Calculated properties

We ran Boltzmann equation in r²SCAN on rhombohedral LiRhS2 [R-3m] (temperature: 300) and found that its average frequency-normalised phonon broadening at 300 K at the r2SCAN level is 12.7 %.